Q: What does r²SCAN + SOC give for monoclinic Fe2Co8Ni (C2/m)?
A: The spin magnetisation is 2.02 T.

Q: What does r²SCAN + SOC give for Heusler TiMnCo2 (Fm-3m)?
A: The spin magnetisation is 1.17 T.